Computed values

Sc2MoMn (P4mm, No. 99) by DFT-r2SCAN -> unit-cell volume 77.48 Å³, number of formula units Z 1
ordered Sn0.4Si0.6C (R3m, No. 160) by rev-vdW-DF2 -> unit-cell volume (hexagonal axes, 30 atoms) 399.8 Å³
Nb2WSnSe8 (Imm2, No. 44) by PBE+D3(BJ) -> unit-cell volume 529.8 Å³, number of formula units Z 2
LaAc2BiThO4Te (P4/nmm) by DFT-HSE06 -> unit-cell volume 463.4 Å³, number of formula units Z 2
Pb4Sn2Mg2Te3S5 (P1, No. 1) by DFT-HSE06 -> unit-cell volume 469.0 Å³, number of formula units Z 1
CrVO4 (P2/c, No. 13) by r²SCAN+U -> unit-cell volume 115.3 Å³, number of formula units Z 2, volume per atom 9.610 Å³
Mg3GeO (Pm-3m) by MACE-MPA-0 (machine-learned potential) -> unit-cell volume 77.83 Å³, number of formula units Z 1, volume per atom 15.57 Å³
AgAlCl5 (I-4, No. 82) by r²SCAN+rVV10 -> unit-cell volume (14 atoms) 328.4 Å³
BaAg2O2 (I41/amd, No. 141) by PW91 -> unit-cell volume 387.5 Å³, number of formula units Z 4, volume per atom 19.37 Å³
SnGeSi4 (I-4m2, No. 119) by PET-OMat-S (machine-learned potential) -> unit-cell volume (12 atoms) 278.1 Å³
Pb2HgCdF8 (P4/mmm) by DFT-r2SCAN -> unit-cell volume (12 atoms) 183.7 Å³
Mo2WCo3AlGe2 (Pm, No. 6) by DFT-PBEsol -> unit-cell volume (9 atoms) 117.8 Å³
Cu2SnTaTe5 (P1, No. 1) by r²SCAN+rVV10 -> unit-cell volume (36 atoms) 1060 Å³
CrZr6I12 (R-3, No. 148) by r²SCAN+rVV10 -> unit-cell volume (hexagonal axes) 1937 Å³, number of atoms in the cell 57
Hf2PNSe (Pnma, No. 62) by r²SCAN+rVV10 -> unit-cell volume 359.2 Å³, number of atoms in the cell 20
CaAg2F5 (Pbcn, No. 60) by DFT-r2SCAN -> unit-cell volume (Z = 4) 497.0 Å³, volume per atom 15.53 Å³
KZn2 (Fd-3m) by TPSS -> unit-cell volume 555.7 Å³, number of formula units Z 8
Ca2Pt3Au3Al4 (Cmmm) by DFT-PBEsol -> unit-cell volume (24 atoms) 436.3 Å³
ZrTaNb (I4mm) by PET-OMat-S (machine-learned potential) -> unit-cell volume (Z = 2) 119.4 Å³
InSn (Pm-3m) by AM05 -> unit-cell volume (Z = 1) 52.87 Å³, volume per atom 26.44 Å³
Nb2Ir3Co3 (P-6m2, No. 187) by PET-OMat-S (machine-learned potential) -> unit-cell volume 111.0 Å³, number of formula units Z 1, volume per atom 13.88 Å³
Mg3HgZn4Se8 (P3m1, No. 156) by DFT-r2SCAN -> unit-cell volume 397.7 Å³, number of formula units Z 1
WAs (Cmcm, No. 63) by DFT-r2SCAN -> unit-cell volume 380.6 Å³, number of formula units Z 12
AgCu4 (I4/m) by DFT-PBEsol -> unit-cell volume (Z = 2) 124.4 Å³